First-principles data

| Compound | Symmetry | Method | Result |
|---|---|---|---|
| Pd2AuF11 (palladium gold fluoride) | No. 72 | r2SCAN+rVV10 shifted to the HSE06 gap | refractive index along the a axis at 589 nm 2.19; RI at 589 nm (along b) 1.83; refractive index along the c axis at 589 nm 2.24 |
| C18H18OSi | P21 | r2SCAN+rVV10 shifted to the HSE06 gap | principal refractive index at 589 nm (7° from a) 1.72; RI at 589 nm (along b) 1.94; n(589 nm) nearly ⊥ ab 1.97 |
| Dy3ONS2 | C2/m | r2SCAN shifted to the HSE06 gap | principal refractive index at 589 nm (38° from a) 2.40; refractive index n for 589 nm light polarised at 48° to the c axis 2.42; RI at 589 nm (along b) 2.45 |
| BaMg2O3 (barium magnesium oxide) | No. 71 | r2SCAN shifted to the HSE06 gap | refractive index along the a axis at 589 nm 1.87; RI at 589 nm (along b) 1.83; refractive index along the c axis at 589 nm 1.87 |
| RhRuF6 (rhodium ruthenium fluoride) | No. 149 | r2SCAN shifted to the HSE06 gap | refractive index at 589 nm (E ⊥ c) 2.37; refractive index along the c axis at 589 nm 2.65 |
| NbVO4 (niobium vanadium oxide) | No. 109 | r2SCAN+U shifted to the HSE06 gap | refractive index at 589 nm (E ⊥ c) 2.63; refractive index along the c axis at 589 nm 2.56 |
| SrPrCuTe3 | Cmcm | r2SCAN+rVV10 shifted to the HSE06 gap | refractive index along the a axis at 589 nm 3.33; RI at 589 nm (along b) 3.24; refractive index along the c axis at 589 nm 3.42 |